First-principles data

SrMg2N2 (space group P-3m1)
functional: r2SCAN
cell volume V (5 atoms): 71.70 Å³

K2S3 (space group Cmc21)
functional: PET-MAD-S 1.6 (machine-learned potential)
volume of the unit cell (20 atoms): 544.8 Å³

Gd2BiAuO6 (space group P-1)
functional: r2SCAN
unit cell volume (Z = 1): 144.3 Å³
volume per atom: 14.43 Å³

ordered Y2In0.5Ga0.5N3 (space group P2/m)
functional: PBEsol
volume of the conventional unit cell (12 atoms): 158.2 Å³
volume per atom: 13.18 Å³

Nb2WMo3 (space group Cmm2)
functional: vdW-DF3-opt1
volume of the conventional unit cell: 194.3 Å³
number of formula units Z: 2

PbV4O12 (space group Pbcn)
functional: r2SCAN
unit cell volume: 1080 Å³
number of formula units Z: 4

BaInAl2Ge (space group Imm2)
functional: r2SCAN
unit-cell volume (Z = 2): 249.9 Å³

ordered PbSe0.4Te0.6 (space group C2/m)
functional: SevenNet-0 (machine-learned potential)
unit-cell volume (20 atoms): 665.9 Å³
volume per atom: 33.29 Å³

CsAu2 (space group P6/mmm)
functional: RPBE
unit cell volume (Z = 1): 112.2 Å³

A15 Zr3Au
functional: PBEsol
unit cell volume (Z = 2): 161.7 Å³
volume per atom: 20.21 Å³

RuBe2Si (space group Fm-3m)
functional: r2SCAN
unit cell volume: 165.1 Å³
number of formula units Z: 4

K7Li5Sb4O16 (space group P2)
functional: SevenNet-0 (machine-learned potential)
unit cell volume: 486.3 Å³
number of formula units Z: 1
volume per atom: 15.20 Å³